Simulation summary

When C$_{21}$H$_{15}$ClO$_2$S in P$\bar{1}$, #2 is calculated with DFT-HSE06, the computed energy band gap is 3.24 eV.

When Ti5Co6Cu in Immm (+3% uniaxial strain along [001]) is calculated with DFT-HSE06, the DOS within ~0.4 eV of E$_F$ is 0.414 states/eV per atom, the ΔE vs. the undeformed cell is 7.938 meV per atom and the σ (uniaxial, tension positive) is 6.789 GPa.

When a (010) slab of Sn$_2$CaO$_5$ in P$\bar{1}$, #2 (O termination above O and Ca) is calculated with DFT-r2SCAN, the occupied surface-state energy relative to the VBM is 1.23 eV and the directionally averaged tensile surface stress is -0.4 N/m.

When Y2Ir3PdGa4 in P-4m2 is calculated with DFT-r2SCAN, the EFG V$_{zz}$ (Y) is 3.77 ×10²¹ V/m², the asymmetry parameter η of the Y EFG tensor is 0.42, the EFG V$_{zz}$ (Pd) is 9.37 ×10²¹ V/m², the asymmetry parameter η of the Pd EFG tensor is 0.00, the Pd quadrupolar coupling magnitude is 150 MHz and the position of the highest-frequency peak in the palladium NQR spectrum is 44.9 MHz.